Calculated properties

[r2SCAN meta-GGA] AuSbSe [Pm]: enthalpy of formation = -0.1 eV/atom
[r2SCAN meta-GGA] Sr2Mg12Au7 [P-6]: enthalpy of formation = -0.6 eV/atom